Calculated properties

We ran PET-OMat-S (machine-learned potential) on Cu1 Nb16 Pt1 (Cmmm) and found that its volume of the conventional unit cell is 642.7 Å³ and its number of atoms in the cell is 36.